Calculated properties

| crystal | symmetry | system | theory | remark | result | experiment |
|---|---|---|---|---|---|---|
| VMnAs | P4/nmm | - | r2SCAN | - | states at the Fermi level per eV per atom of its element (V 3d) 0.66; states at the Fermi level per eV per atom of its element (Mn 3d) 0.37; states at the Fermi level per eV per atom of its element (As 4s) 0.003; states at the Fermi level per eV per atom of its element (As 4p) 0.059 | - |
| Ti2Rh | I4/mmm | - | GW (G0W0@PBEsol) | - | calculated band gap 0.00 eV | Ti2Rh (phase not stated): band gap = 0 eV (a metal, no gap) |
| Si0.6875Ge0.1875Sn0.125/Si0.1875Ge0.6875Sn0.125 grown on Ge(001) | - | - | HSE06+SOC | - | electron barrier from the first layer into the second 0.352 eV; hole barrier from the first layer into the second -0.402 eV; calculated first layer's gap 0.715 eV; calculated second layer's gap 0.664 eV | - |
| Y2WO6 | P42/mnm | at 300 K | r2SCAN | - | cubic forces at classical thermal displacements percent of harmonic 15; four phonon percent of heat carrying phonons scattering 7; tunnelling percent of conductivity 7 | - |
| Sc3Rh4 | R-3 | - | r2SCAN | - | elastic constant (C15) 17.7 GPa | - |
| MnNpSe4 | P2/m | - | r2SCAN+rVV10 | - | calculated band gap 0.13 eV | - |
| Cr5AlC4 | P63/mmc | double counting: fixed, bands: r2scan, kelvin: 600 | r2SCAN+DMFT at 600 K with a fixed double counting | - | magnetic ions' share of the states at the poorer edge of the gap by DMFT, taken as 0 if there is no gap or a wide band sets it 0.00 % | - |
| Al2GeSe | I-42d | V_Se defect | r2SCAN with HSE06 band edges | further charges may be stable | emission width at 300 K (electron capture at charge +2) 0.32 eV | - |
| Sc3TiC2Se2 | P3m1 | - | r2SCAN | - | mean Bader basin volume (Sc) 10.0 Å³; mean Bader basin volume (Ti) 9.5 Å³; mean Bader basin volume (C) 17.5 Å³; mean Bader basin volume (Se) 25.0 Å³ | - |
| La2NiCu3 | Pmm2 | - | LDA | - | volume 18.7 Å³ per atom | - |
| SrSc2O4 | Pnma | - | r2SCAN | - | gap slope with pressure 2.6 meV/GPa; calculated gap slope with log volume -0.40 eV; calculated least direct gap slope with log volume -0.40 eV; hydrostatic bulk modulus 155 GPa | - |
| CsSb(PO4)2 | P-3 | holes | r2SCAN+SOC | - | Seebeck coefficient at 900 K (doping 1e+18 per cm³) 844 μV/K; Seebeck coefficient at 900 K (doping 1e+19 per cm³) 646 μV/K; Seebeck coefficient at 900 K (doping 1e+20 per cm³) 447 μV/K; Seebeck coefficient at 900 K (doping 1e+21 per cm³) 249 μV/K | - |
| Sr4Ti4O11 | Amm2 | - | PBEsol+DMFT at 600 K | - | magnetic ions' share of the states at the poorer edge of the gap by DMFT, taken as 0 if there is no gap or a wide band sets it 0.00 % | - |
| YbCoIn5 | P4/mmm | - | PBEsol | - | formation energy -0.28 eV per atom | - |
| Co4AlIn2Ge | Pmmm | +4.5% biaxial strain parallel to (001), zero out-of-plane strain | PBEsol | - | density of states within about 0.2 eV of the Fermi level 0.544 states/eV per atom; spin polarisation near the Fermi level 20.15 %; largest spin moment on one atom 0.732 μB; energy relative to the unstrained cell 55.83 meV/atom; mean in-plane stress, positive in tension 13.32 GPa | - |
| CaSn2N2 | R-3m | - | r2SCAN+rVV10 | - | gap slope with pressure -143 meV/GPa; calculated gap slope with log volume 4.78 eV; calculated least direct gap slope with log volume 3.60 eV; hydrostatic bulk modulus 33.4 GPa | - |
| α-MnF4 | - | - | r2SCAN+U | - | volume 12.1 Å³ per atom | - |
| TlHSe | I4mm | - | vdW-DF2 | - | lowest optical phonon at the zone centre (negative if imaginary) -64.91 cm⁻¹ | - |
| CaNiPb | P4/nmm | - | WC | - | bulk modulus 64 GPa | - |
| LaMoMnSi2 | I-4m2 | - | r2SCAN | - | permittivity at 633 nm (ε1) 4.6; permittivity at 633 nm (ε2) 21 | - |
| SrIrGa3 | Cmcm | - | r2SCAN | - | calculated band gap with spin-orbit coupling 0.00 eV | - |
| W2MoTe2Se4 | P3m1 | - | r2SCAN+rVV10 shifted to the HSE06 gap | - | calculated onset above band gap 0.68 eV; onset of direct absorption at 10 per μm 1.80 eV; direct absorption at 589 nm 17 per μm; efficiency of an ideal solar cell 0.5 μm thick by direct absorption 14.6 % | - |
| Ni5Ge | Cmmm | - | r2SCAN | metallic, and in good metals electrons carry most of the heat | bulk over shear modulus 2.37; longitudinal sound speed 5.93 km/s; transverse sound speed 3.08 km/s; mean sound speed 3.45 km/s; Debye temperature 463 K; minimum lattice thermal conductivity 1.4 W/(m K) | - |
| BiGeTe3 | R-3 | start: HSE06 | G0W0@HSE06 with spin-orbit coupling | - | margin of the class by G0W0 0.46 eV; inversion energy by G0W0 (negative if inverted) 0.46 eV | - |
| Sc4MgIn3 | Pmma | - | r2SCAN | - | electrons per atom (filled shells, Sc 3d) 1.9; band centre from the Fermi level (filled shells, Sc 3d) -1.27 eV; electrons per atom (filled shells, In 5s) 1.2; band centre from the Fermi level (filled shells, In 5s) -5.88 eV; electrons per atom (filled shells, In 5p) 2.7; band centre from the Fermi level (filled shells, In 5p) -2.34 eV | - |
| RbCr3S5 | C2/m | - | r2SCAN | - | calculated least direct gap 1.42 eV | - |
| Tl3SCl | C2/m | - | LDA | doubtful: the gap is so narrow that the bands may be crossed or inverted | calculated smallest direct gap 0.945 eV | - |
| Ca2TeO5 | C2/c | - | r2SCAN | - | distance to the next valence band 0.06 eV | - |
| Cu4Mg2SiGeSe3S5 | Cm | - | MN12-SX | - | calculated band gap 1.79 eV | - |
| CuAlGeS4 | I-4 | - | r2SCAN | signs depend on the cell's orientation | second-harmonic coefficient (d14) -19.1 pm/V; second-harmonic coefficient (d31) 17.2 pm/V | - |
| RbTlWBr6 | P-31c | - | r2SCAN+U+rVV10 | - | volume 36.8 Å³ per atom | - |
| Co2ZrSn | P63/mmc | - | r2SCAN | - | mean Bader basin volume (Co) 15.2 Å³; mean Bader basin volume (Zr) 14.0 Å³; mean Bader basin volume (Sn) 20.6 Å³ | - |